r2SCAN predicts that orthorhombic MnCo3 (Cmcm) has a crystal density of 8.34 g/cm3, an energy above the lowest-energy combination of other phases of 13 meV per atom, a cohesive energy (E_coh) of 4.46 eV atom⁻¹ and an electronic DOS g(E_F) of 0.61 per eV per atom. HSE06 gives rhombohedral Ir4As4TeS3 (R3) a crystal density of 10.49 g/cm3, a mean nearest-neighbour distance of 2.380 Å, a length of lattice vector a of 8.402 Å, a unit-cell parameter c of 10.04 Å and an average of the 4 shortest interatomic distances from the As site of 2.435 Å. r²SCAN+U predicts that hexagonal Fe9F29 (P6_3/m) has a crystal density of 3.47 g/cm3 and an energy above the lowest-energy combination of other phases of 41 meV per atom. r2SCAN predicts that triclinic MnZnMo2O8 (P-1) (m/n superlattice, m = 2, n = 2) has a crystal density of 5.494 g/cm3, a mean nearest-neighbour distance of 1.863 Å, a length of lattice vector a of 4.716 Å, a b of 5.738 Å, a unit-cell parameter c of 9.832 Å and an avg. distance from Zn to its 6 NNs of 2.113 Å. r2SCAN predicts that chalcopyrite ZnSiSb2 has a crystal density of 5.10 g/cm3, an energy above the lowest-energy combination of other phases of 45 meV per atom and a cohesive energy (E_coh) of 2.84 eV atom⁻¹. r2SCAN predicts that orthorhombic Sr2MnS3 (Pmn2_1) has a crystal density of 3.53 g/cm3 and a cohesive energy (E_coh) of 4.61 eV atom⁻¹. r²SCAN+rVV10 predicts that monoclinic Sr3Bi4O9 (P2_1/m) has a crystal density of 7.08 g/cm3, an energy above the lowest-energy combination of other phases of 28 meV per atom and a cohesive energy (E_coh) of 4.63 eV atom⁻¹. r²SCAN+U predicts that monoclinic HoCr2O5 (P2_1/c) has a crystal density of 6.67 g/cm3. r2SCAN predicts that trigonal Rb2BaCu (P-3m1) has a crystal density of 2.58 g/cm3, an energy above the lowest-energy combination of other phases of 32 meV per atom, a cohesive energy (E_coh) of 1.84 eV atom⁻¹ and an electronic DOS g(E_F) of 0.82 per eV per atom. r2SCAN predicts that L12 TaCo3 (Pm-3m) has a crystal density of 12.54 g/cm3 and an electronic DOS g(E_F) of 0.67 per eV per atom. Measurements on it find a density of 12.25 g/cm³ (α, Cu3Au type, X-ray density, metastable phase, X-ray diffraction). r2SCAN predicts that MgSiAs2 (P-4m2) has a crystal density of 3.60 g/cm3 and a cohesive energy (E_coh) of 3.36 eV atom⁻¹. r2SCAN predicts that tetragonal LaCu2Zn2B (P4/mmm) has a crystal density of 7.148 g/cm3, a mean nearest-neighbour distance of 2.338 Å, a length of lattice vector a of 4.095 Å, a unit-cell parameter c of 5.647 Å and an average of the 2 shortest interatomic distances from the Cu site of 2.047 Å. r2SCAN predicts that orthorhombic LuSc2Pt3 (Cmmm) has a crystal density of 12.79 g/cm3, an energy above the lowest-energy combination of other phases of 32 meV per atom, a cohesive energy (E_coh) of 6.21 eV atom⁻¹ and an electronic DOS g(E_F) of 0.52 per eV per atom. r²SCAN+rVV10 predicts that trigonal Bi2In2Se5 (P-3m1) has a crystal density of 7.09 g/cm3, a cohesive energy (E_coh) of 3.14 eV atom⁻¹ and an electronic DOS g(E_F) of 0.16 per eV per atom. r2SCAN predicts that cubic perovskite BaNpO3 has a crystal density of 8.05 g/cm3. r2SCAN predicts that monoclinic Al4N2PAs (Cm) has a crystal density of 3.240 g/cm3, a mean nearest-neighbour distance of 2.038 Å, a length of lattice vector a of 11.89 Å, a b of 3.490 Å, a unit-cell parameter c of 6.062 Å and a conventional unit-cell parameter β of 99.72 degrees. r2SCAN predicts that hexagonal Pd7B3 (P6_3mc) has a crystal density of 10.47 g/cm3, an energy above the lowest-energy combination of other phases of 26 meV per atom, a cohesive energy (E_coh) of 4.97 eV atom⁻¹ and an electronic DOS g(E_F) of 0.35 per eV per atom. r²SCAN+rVV10 gives amorphous Si0.67Al0.21Zr0.12O0.52N0.92 (remark: a learned potential made the glass) a mass per unit volume of 3.304 g/cm3, an elastic modulus (E) of 180.610 GPa, an average cation coordination of 4.254, an average bond length d_avg of 1.816 Å and an energy of formation of -1.814 eV atom⁻¹. r2SCAN gives orthorhombic AgSn2Te3 (Immm) a crystal density of 6.90 g/cm3, an energy above the lowest-energy combination of other phases of 15 meV per atom, a cohesive energy (E_coh) of 2.90 eV atom⁻¹ and an electronic DOS g(E_F) of 0.36 per eV per atom. r2SCAN gives AgP3 (I-42d) a crystal density of 4.28 g/cm3, an energy above the lowest-energy combination of other phases of 139 meV per atom and a cohesive energy (E_coh) of 3.17 eV atom⁻¹. Experimentally, AgP3 (phase not stated) has a density of 3.881 g/cm³. r²SCAN+rVV10 predicts that amorphous SiO2–P2O5–SrO (78.5 mol% SiO2, 10.5 mol% P2O5, 11 mol% SrO) (remark: a learned potential made the glass) has a mass per unit volume of 2.534 g/cm3, an elastic modulus (E) of 57.726 GPa, an average cation coordination of 4.251, an average bond length d_avg of 1.752 Å and an energy of formation of -2.877 eV atom⁻¹. r2SCAN predicts that LuAl3C3 (Pbca) has a crystal density of 5.73 g/cm3, an energy above the lowest-energy combination of other phases of -86 meV per atom and a cohesive energy (E_coh) of 5.89 eV atom⁻¹. HSE06 gives rhombohedral NaLu2NbO6 (R3) (ordered R3 structure with 12% unlike-atom pairs) a crystal density of 6.758 g/cm3, a mean nearest-neighbour distance of 2.023 Å, a length of lattice vector a of 5.526 Å and a unit-cell parameter c of 31.33 Å. rVV10 gives monoclinic FeCl2 (P2_1) (remark: not the ground state) a crystal density of 3.307 g/cm3, a mean nearest-neighbour distance of 2.466 Å, a length of lattice vector a of 3.524 Å, a b of 11.50 Å, a unit-cell parameter c of 6.280 Å and a conventional unit-cell parameter β of 90.01 degrees. When FeCl2 (lawrencite, R-3m) is measured, the density is 3.212 g/cm³ (298 K, X-ray diffraction).